Computed values

compound	space group	functional	remark	result
C54-Si2Ti	-	B3LYP	-	unit cell volume (24 atoms) 346.1 Å³
Al2CuRh	Fm-3m, cubic	GGA-PBEsol	-	unit cell volume (Z = 4) 209.6 Å³
Tl3NdBi2S6	C2/m	r²SCAN+rVV10	-	unit cell volume (24 atoms) 649.2 Å³
NaLi3Ta2Nb2O12	Cm	GGA-PBE	-	unit cell volume 602.4 Å³; number of formula units Z 2; volume per atom 15.06 Å³
Cl2NTi2 MXene	-	r²SCAN+rVV10	-	unit cell volume 75.65 Å³; number of atoms in the cell 5
CoCuNiSn	Pmmm, orthorhombic	MACE-MPA-0 (machine-learned potential)	-	unit cell volume (4 atoms) 53.04 Å³
HfNZr2	C2, monoclinic	HSE12s	-	unit cell volume 286.5 Å³; number of atoms in the cell 16
CaCo2Zn	R3m, rhombohedral	r²SCAN	-	unit cell volume (hexagonal axes) 215.6 Å³; number of formula units Z 3
As8Ca3NiO32Zr4	Fmm2, orthorhombic	B3LYP	-	unit cell volume 2385 Å³; number of formula units Z 4
Co2CuFe2Ga2Ni	P-4m2, tetragonal	SevenNet-l3i5 (machine-learned potential)	-	unit cell volume (Z = 1) 95.14 Å³; volume per atom 11.89 Å³
Ta4AlGe	I422	vdW-DF2	-	unit cell volume (Z = 2) 215.4 Å³; volume per atom 17.95 Å³
NiAu2	I4/mmm	r²SCAN	-	unit cell volume (6 atoms) 91.04 Å³
Al4Po2Se3	C2/m, monoclinic	HSE12s	-	unit cell volume (Z = 2) 421.1 Å³
Br5GaIn4	I4/m, tetragonal	r²SCAN+rVV10	-	unit cell volume 673.2 Å³; number of atoms in the cell 20
GeS2-II	-	PBE+D3(BJ)	-	unit cell volume (Z = 4) 276.1 Å³
Rh5W	P-62m, hexagonal	r²SCAN	-	unit cell volume 83.70 Å³; number of formula units Z 1
Bi2Mn2O3Se2	I4/mmm, tetragonal	PET-OMat-S (machine-learned potential)	not the ground state	unit cell volume (Z = 2) 322.9 Å³
CsRbNa2SeTe	P4mm	GGA-PBEsol	-	unit cell volume 207.5 Å³; number of formula units Z 1
fcc Re	-	optB88-vdW	-	unit cell volume (4 atoms) 60.11 Å³; volume per atom 15.03 Å³
Al2O4Pb	Ama2, orthorhombic	HSE	-	unit cell volume 401.5 Å³; number of atoms in the cell 28; volume per atom 14.34 Å³
GaLaZn	P63/mmc, hexagonal	r²SCAN	-	unit cell volume (Z = 2) 140.7 Å³; volume per atom 23.45 Å³
Lu4Os9Ta3	Pm-3m, cubic	r²SCAN	-	unit cell volume 269.0 Å³; number of atoms in the cell 16
PS6Tl3	C2, monoclinic	r²SCAN	-	unit cell volume (20 atoms) 553.8 Å³; volume per atom 27.69 Å³
KO8P2Ta	P21/c, monoclinic	r²SCAN	-	unit cell volume 717.6 Å³; number of formula units Z 4
CdO3Ti	I4/mcm, tetragonal	r²SCAN	-	unit cell volume (Z = 4) 222.7 Å³
CdP2	P21/c, monoclinic	r²SCAN	-	unit cell volume (24 atoms) 563.2 Å³
TiNbO4	Cmmm	GGA-PBEsol	-	unit cell volume 132.1 Å³; number of formula units Z 2; volume per atom 11.01 Å³
Ba6O8Zr	Fm-3m, cubic	r²SCAN	-	unit cell volume 1250 Å³; number of atoms in the cell 60; volume per atom 20.84 Å³
Cu2MnRh	P4/mmm, tetragonal	r²SCAN	-	unit cell volume (4 atoms) 51.16 Å³
LaFe4Ga8	I4/mmm	r²SCAN	-	unit cell volume (26 atoms) 400.4 Å³
Cu4ScYZr6	Amm2, orthorhombic	GGA-PBEsol	doubtful: it relaxed to a cell whose proportions differ from the given one's by over 8%	unit cell volume (24 atoms) 460.3 Å³
CdI3Tl	Pnma, orthorhombic	GGA-PBE	-	unit cell volume 793.4 Å³; number of atoms in the cell 20